Simulation summary

With r²SCAN, we obtain for trigonal AlIn₂O₄ (space group P3̄m1) a cell volume V (70 atoms) of 849.1 Å³.
With r²SCAN, we obtain for cubic sodium magnesium fluoride (NaMgF₃) (space group Pm3̄m) a unit cell volume of 58.75 Å³ and a number of formula units Z of 1.
Calculations on rock-salt germanium monoselenide with PBEsol yield a volume of the conventional unit cell of 171.4 Å³ and a number of formula units Z of 4.
Calculations on WZ indium(III) arsenide with PBEsol yield a unit cell volume of 112.8 Å³ and a number of formula units Z of 2.
Calculations on orthorhombic Mo₂Re₂TaP₅ (space group Amm2) with PBE yield a unit cell volume (Z = 2) of 293.9 Å³ and a volume per atom of 14.69 Å³.
Calculations on triclinic Ge₄AsP₃Se₄ (space group P1) with rVV10 yield a unit cell volume (12 atoms) of 298.2 Å³.
Calculations on tetragonal MoWTa₂ (space group P4/mmm) with r2SCAN+SOC yield a volume of the unit cell of 66.79 Å³ and a number of formula units Z of 1.
With r²SCAN, we obtain for triclinic Sc₂MgSeSTe₂ (space group P1) a unit cell volume of 228.1 Å³ and a number of atoms in the cell of 7.
With r2SCAN+U, we obtain for monoclinic GaFe₂O₄ (space group C2/c) a cell volume (Z = 4) of 297.6 Å³ and a volume per atom of 10.63 Å³.
With HSEsol, we obtain for tetragonal PtCoCd₂N (space group P4/mmm) a volume of the conventional unit cell of 73.16 Å³ and a number of formula units Z of 1.
Calculations on 1T-palladium ditelluride with PBEsol yield a cell volume of 72.02 Å³ and a number of formula units Z of 1.
With r²SCAN, we obtain for monoclinic Pt₂Y₃Ge₄ (space group C2/m) a cell volume of 373.1 Å³ and a number of formula units Z of 2.
With PBE, we obtain for orthorhombic NbInSn₂O₆ (space group Amm2) a volume of the unit cell (20 atoms) of 303.8 Å³.
Calculations on Pd2Pt4Te11 (space group P-3m1) with r2SCAN+rVV10 yield a volume of the unit cell (34 atoms) of 882.3 Å³.
With r²SCAN, we obtain for tetragonal AlZr₃ (space group I4/mmm) a cell volume V of 169.4 Å³ and a number of formula units Z of 2.
With HSE06, we obtain for trigonal CMn₂ (space group P3̄m1) a cell volume (3 atoms) of 33.21 Å³.